When interstitial Cu in amorphous TiO2 (mean over sites) is calculated with HSE06 (remark: this method failed its lab check; a learned potential made the glass), the effective correlation energy U (charge +2) is 1.52 eV.